DFT results

Crystal  Space group  Method  Remark  Formation energy [eV/atom]
cubic CaLaGa₄  F-43m  TM  doubtful: it includes the strain energy of another functional's geometry  -0.57